| Formula | Space group | System | Method | Remark | Result |
|---|---|---|---|---|---|
| monoclinic Ge2Na2S6Zn | Cc, No. 9 | n-type carriers | r²SCAN + SOC | - | thermopower at 900 K for a doping level of 1e+18 cm⁻³ -656 uV/K; thermopower at 900 K for a doping level of 1e+19 cm⁻³ -458 uV/K; thermopower at 900 K for a doping level of 1e+20 cm⁻³ -260 uV/K; thermopower at 900 K for a doping level of 1e+21 cm⁻³ -75 uV/K |
| rhombohedral AsGePZn | R3m, No. 160 | p-type conduction | r²SCAN + SOC | The undoped crystal's own electrons and holes change the coefficient by 10 μV/K or more up to 10²⁰ per cm³ at 300 K, up to 10²⁰ at 600 K and up to 10²⁰ at 900 K, and the second set's often at heavier doping and lower temperature too. Those values, of which some even have their sign reversed, hang on the overlap, and on giving electrons and holes the same relaxation time. r2SCAN can close a real gap. HSE06 gives these bands a gap of 0.04 eV | thermopower at 900 K for a doping level of 1e+18 cm⁻³ -71 uV/K; thermopower at 900 K for a doping level of 1e+19 cm⁻³ -66 uV/K; thermopower at 900 K for a doping level of 1e+20 cm⁻³ -5 uV/K; thermopower at 900 K for a doping level of 1e+21 cm⁻³ 84 uV/K |
| monoclinic C4H14O6P2Sn | P2_1/c, No. 14 | n-type carriers | HSE06 + SOC | - | thermopower at 900 K for a doping level of 1e+18 cm⁻³ -738 uV/K; thermopower at 900 K for a doping level of 1e+19 cm⁻³ -540 uV/K; thermopower at 900 K for a doping level of 1e+20 cm⁻³ -342 uV/K; thermopower at 900 K for a doping level of 1e+21 cm⁻³ -145 uV/K |
| monoclinic As2BaF8 | C2/m, No. 12 | n-type carriers | HSE06 + SOC | - | thermopower at 900 K for a doping level of 1e+18 cm⁻³ -748 uV/K; thermopower at 900 K for a doping level of 1e+19 cm⁻³ -550 uV/K; thermopower at 900 K for a doping level of 1e+20 cm⁻³ -352 uV/K; thermopower at 900 K for a doping level of 1e+21 cm⁻³ -158 uV/K |
| hexagonal BaBr2 | P-62m | holes | HSE06 + SOC | - | thermopower at 900 K for a doping level of 1e+18 cm⁻³ 760 uV/K; thermopower at 900 K for a doping level of 1e+19 cm⁻³ 562 uV/K; thermopower at 900 K for a doping level of 1e+20 cm⁻³ 364 uV/K; thermopower at 900 K for a doping level of 1e+21 cm⁻³ 169 uV/K |
| monoclinic F8SbY | P2_1/m, No. 11 | p-type conduction | r²SCAN + SOC | The holes are so heavy that they may hop rather than move in bands, which the calculation assumes | thermopower at 900 K for a doping level of 1e+18 cm⁻³ 839 uV/K; thermopower at 900 K for a doping level of 1e+19 cm⁻³ 640 uV/K; thermopower at 900 K for a doping level of 1e+20 cm⁻³ 442 uV/K; thermopower at 900 K for a doping level of 1e+21 cm⁻³ 240 uV/K |
| trigonal Al4Ga2O9 | P-3c1, No. 165 | n-type carriers | HSE06 + SOC | - | thermopower at 900 K for a doping level of 1e+18 cm⁻³ -509 uV/K; thermopower at 900 K for a doping level of 1e+19 cm⁻³ -313 uV/K; thermopower at 900 K for a doping level of 1e+20 cm⁻³ -136 uV/K |
| rhombohedral indium sulphide (In2S3) | R-3c, No. 167 | p-type conduction | r²SCAN + SOC | The undoped crystal's own electrons and holes change the coefficient by 10 μV/K or more up to 10¹⁸ per cm³ at 900 K, and the second set's often at heavier doping and lower temperature too. Those values hang on the gap, and on giving electrons and holes the same relaxation time. r2SCAN usually makes a gap too narrow. HSE06 gives these bands a gap of 1.40 eV | thermopower at 900 K for a doping level of 1e+18 cm⁻³ 575 uV/K; thermopower at 900 K for a doping level of 1e+19 cm⁻³ 599 uV/K; thermopower at 900 K for a doping level of 1e+20 cm⁻³ 404 uV/K; thermopower at 900 K for a doping level of 1e+21 cm⁻³ 216 uV/K |
| monoclinic Ag2GeTe3 | Cc, No. 9 | n-type carriers | HSE06 + SOC | - | thermopower at 900 K for a doping level of 1e+18 cm⁻³ -110 uV/K; thermopower at 900 K for a doping level of 1e+19 cm⁻³ -222 uV/K; thermopower at 900 K for a doping level of 1e+20 cm⁻³ -180 uV/K; thermopower at 900 K for a doping level of 1e+21 cm⁻³ -78 uV/K |
| tetragonal H2Na2Pd | I4/mmm, No. 139 | p-type conduction | HSE06 + SOC | - | thermopower at 900 K for a doping level of 1e+18 cm⁻³ -59 uV/K; thermopower at 900 K for a doping level of 1e+19 cm⁻³ -59 uV/K; thermopower at 900 K for a doping level of 1e+20 cm⁻³ -50 uV/K; thermopower at 900 K for a doping level of 1e+21 cm⁻³ 34 uV/K |
| euclase (AlBeHO5Si) | - | p-type conduction | r²SCAN + SOC | - | thermopower at 900 K for a doping level of 1e+18 cm⁻³ 812 uV/K; thermopower at 900 K for a doping level of 1e+19 cm⁻³ 614 uV/K; thermopower at 900 K for a doping level of 1e+20 cm⁻³ 415 uV/K; thermopower at 900 K for a doping level of 1e+21 cm⁻³ 215 uV/K |
| monoclinic BaBeO4Si | Cm, No. 8 | n-type carriers | r²SCAN + SOC | - | thermopower at 900 K for a doping level of 1e+18 cm⁻³ -552 uV/K; thermopower at 900 K for a doping level of 1e+19 cm⁻³ -355 uV/K; thermopower at 900 K for a doping level of 1e+20 cm⁻³ -170 uV/K |
| Al(TeO3)F | P21/c | electrons | r²SCAN + SOC | - | thermopower at 900 K for a doping level of 1e+18 cm⁻³ -784 uV/K; thermopower at 900 K for a doping level of 1e+19 cm⁻³ -586 uV/K; thermopower at 900 K for a doping level of 1e+20 cm⁻³ -388 uV/K; thermopower at 900 K for a doping level of 1e+21 cm⁻³ -192 uV/K |
| Sc2Se4Zn spinel | - | n-type carriers | r²SCAN + SOC | The undoped crystal's own electrons and holes change the coefficient by 10 μV/K or more up to 10¹⁸ per cm³ at 600 K and up to 10¹⁹ at 900 K, and the second set's often at heavier doping and lower temperature too. Those values hang on the gap, and on giving electrons and holes the same relaxation time. r2SCAN usually makes a gap too narrow. HSE06 gives these bands a gap of 0.85 eV | thermopower at 900 K for a doping level of 1e+18 cm⁻³ -110 uV/K; thermopower at 900 K for a doping level of 1e+19 cm⁻³ -222 uV/K; thermopower at 900 K for a doping level of 1e+20 cm⁻³ -117 uV/K |
| trigonal Ca4O9V2 | P-3c1, No. 165 | p-type conduction | r²SCAN + SOC | The holes are so heavy that they may hop rather than move in bands, which the calculation assumes | thermopower at 900 K for a doping level of 1e+18 cm⁻³ 856 uV/K; thermopower at 900 K for a doping level of 1e+19 cm⁻³ 658 uV/K; thermopower at 900 K for a doping level of 1e+20 cm⁻³ 459 uV/K; thermopower at 900 K for a doping level of 1e+21 cm⁻³ 259 uV/K |
| MgMoO4 | Cmcm | electrons | r²SCAN + SOC | The electrons are so heavy that they may hop rather than move in bands, which the calculation assumes | thermopower at 900 K for a doping level of 1e+18 cm⁻³ -890 uV/K; thermopower at 900 K for a doping level of 1e+19 cm⁻³ -692 uV/K; thermopower at 900 K for a doping level of 1e+20 cm⁻³ -493 uV/K; thermopower at 900 K for a doping level of 1e+21 cm⁻³ -294 uV/K |
| CdP2 | I4122 | electrons | r²SCAN + SOC | The undoped crystal's own electrons and holes change the coefficient by 10 μV/K or more up to 10¹⁸ per cm³ at 900 K, and the second set's often at heavier doping and lower temperature too. Those values hang on the gap, and on giving electrons and holes the same relaxation time. r2SCAN usually makes a gap too narrow. HSE06 gives these bands a gap of 1.36 eV | thermopower at 900 K for a doping level of 1e+18 cm⁻³ -536 uV/K; thermopower at 900 K for a doping level of 1e+19 cm⁻³ -356 uV/K; thermopower at 900 K for a doping level of 1e+20 cm⁻³ -176 uV/K |
| anti-Ruddlesden-Popper Ba4Sb2O | I4/mmm | electrons | HSE06 + SOC | - | thermopower at 900 K for a doping level of 1e+18 cm⁻³ -476 uV/K; thermopower at 900 K for a doping level of 1e+19 cm⁻³ -289 uV/K; thermopower at 900 K for a doping level of 1e+20 cm⁻³ -125 uV/K |
| orthorhombic AuBiNa2 | Cmcm, No. 63 | p-type conduction | HSE06 + SOC | - | thermopower at 900 K for a doping level of 1e+18 cm⁻³ -15 uV/K; thermopower at 900 K for a doping level of 1e+19 cm⁻³ 160 uV/K; thermopower at 900 K for a doping level of 1e+20 cm⁻³ 254 uV/K; thermopower at 900 K for a doping level of 1e+21 cm⁻³ 113 uV/K |
| orthorhombic Ba2F5O8Si2Y3 | Pba2, No. 32 | n-type carriers | r²SCAN + SOC | - | thermopower at 900 K for a doping level of 1e+18 cm⁻³ -563 uV/K; thermopower at 900 K for a doping level of 1e+19 cm⁻³ -366 uV/K; thermopower at 900 K for a doping level of 1e+20 cm⁻³ -177 uV/K; thermopower at 900 K for a doping level of 1e+21 cm⁻³ -31 uV/K |
| monoclinic Bi2O4Sr | C2/m, No. 12 | n-type carriers | r²SCAN + SOC | - | thermopower at 900 K for a doping level of 1e+18 cm⁻³ -653 uV/K; thermopower at 900 K for a doping level of 1e+19 cm⁻³ -455 uV/K; thermopower at 900 K for a doping level of 1e+20 cm⁻³ -259 uV/K; thermopower at 900 K for a doping level of 1e+21 cm⁻³ -94 uV/K |
| monoclinic calcium metavanadate (CaV2O6) | C2/m, No. 12 | p-type conduction | HSE06 + SOC | The holes are so heavy that they may hop rather than move in bands, which the calculation assumes | thermopower at 900 K for a doping level of 1e+18 cm⁻³ 893 uV/K; thermopower at 900 K for a doping level of 1e+19 cm⁻³ 695 uV/K; thermopower at 900 K for a doping level of 1e+20 cm⁻³ 496 uV/K; thermopower at 900 K for a doping level of 1e+21 cm⁻³ 298 uV/K |
| tetragonal AgBiF4 | P4/mmm, No. 123 | n-type carriers | HSE06 + SOC | - | thermopower at 900 K for a doping level of 1e+18 cm⁻³ -569 uV/K; thermopower at 900 K for a doping level of 1e+19 cm⁻³ -372 uV/K; thermopower at 900 K for a doping level of 1e+20 cm⁻³ -185 uV/K |
| Ag2MgSiS4 | I-42m | holes | r²SCAN + SOC | - | thermopower at 900 K for a doping level of 1e+18 cm⁻³ 780 uV/K; thermopower at 900 K for a doping level of 1e+19 cm⁻³ 582 uV/K; thermopower at 900 K for a doping level of 1e+20 cm⁻³ 385 uV/K; thermopower at 900 K for a doping level of 1e+21 cm⁻³ 196 uV/K |
| Mg6CdZnO8 | P4/mmm | electrons | HSE06 + SOC | - | thermopower at 900 K for a doping level of 1e+18 cm⁻³ -496 uV/K; thermopower at 900 K for a doping level of 1e+19 cm⁻³ -300 uV/K; thermopower at 900 K for a doping level of 1e+20 cm⁻³ -126 uV/K |
| monoclinic B2BaO5Zn | C2, No. 5 | p-type conduction | HSE06 + SOC | - | thermopower at 900 K for a doping level of 1e+18 cm⁻³ 817 uV/K; thermopower at 900 K for a doping level of 1e+19 cm⁻³ 618 uV/K; thermopower at 900 K for a doping level of 1e+20 cm⁻³ 420 uV/K; thermopower at 900 K for a doping level of 1e+21 cm⁻³ 220 uV/K |
| ThNCl | P4/nmm | electrons | HSE06 + SOC | - | thermopower at 900 K for a doping level of 1e+18 cm⁻³ -575 uV/K; thermopower at 900 K for a doping level of 1e+19 cm⁻³ -377 uV/K; thermopower at 900 K for a doping level of 1e+20 cm⁻³ -190 uV/K |
| orthorhombic As2K2Si | Ibam, No. 72 | n-type carriers | r²SCAN + SOC | - | thermopower at 900 K for a doping level of 1e+18 cm⁻³ -702 uV/K; thermopower at 900 K for a doping level of 1e+19 cm⁻³ -509 uV/K; thermopower at 900 K for a doping level of 1e+20 cm⁻³ -314 uV/K; thermopower at 900 K for a doping level of 1e+21 cm⁻³ -145 uV/K |
| monoclinic GeO5Pb3 | P2_1, No. 4 | p-type conduction | r²SCAN + SOC | - | thermopower at 900 K for a doping level of 1e+18 cm⁻³ 748 uV/K; thermopower at 900 K for a doping level of 1e+19 cm⁻³ 550 uV/K; thermopower at 900 K for a doping level of 1e+20 cm⁻³ 353 uV/K; thermopower at 900 K for a doping level of 1e+21 cm⁻³ 166 uV/K |
| orthorhombic Al2BaSi2 | Pnma, No. 62 | n-type carriers | r²SCAN + SOC | The undoped crystal's own electrons and holes change the coefficient by 10 μV/K or more up to 10²⁰ per cm³ at 300 K, up to 10²⁰ at 600 K and up to 10²⁰ at 900 K, and the second set's often at heavier doping and lower temperature too. Those values, of which some even have their sign reversed, hang on the overlap, and on giving electrons and holes the same relaxation time. r2SCAN can close a real gap. HSE06 gives these bands no gap | thermopower at 900 K for a doping level of 1e+18 cm⁻³ -14 uV/K; thermopower at 900 K for a doping level of 1e+19 cm⁻³ -16 uV/K; thermopower at 900 K for a doping level of 1e+20 cm⁻³ -31 uV/K; thermopower at 900 K for a doping level of 1e+21 cm⁻³ -49 uV/K |
| SrCa2Te3 | P-3m1 | electrons | r²SCAN + SOC | - | thermopower at 900 K for a doping level of 1e+18 cm⁻³ -629 uV/K; thermopower at 900 K for a doping level of 1e+19 cm⁻³ -431 uV/K; thermopower at 900 K for a doping level of 1e+20 cm⁻³ -239 uV/K; thermopower at 900 K for a doping level of 1e+21 cm⁻³ -82 uV/K |
| SrSnTa2O7 | I-4m2 | electrons | r²SCAN + SOC | The undoped crystal's own electrons and holes change the coefficient by 10 μV/K or more up to 10¹⁹ per cm³ at 900 K, and the second set's often at heavier doping and lower temperature too. Those values hang on the gap, and on giving electrons and holes the same relaxation time. r2SCAN usually makes a gap too narrow. HSE06 gives these bands a gap of 1.33 eV | thermopower at 900 K for a doping level of 1e+18 cm⁻³ -338 uV/K; thermopower at 900 K for a doping level of 1e+19 cm⁻³ -395 uV/K; thermopower at 900 K for a doping level of 1e+20 cm⁻³ -215 uV/K; thermopower at 900 K for a doping level of 1e+21 cm⁻³ -55 uV/K |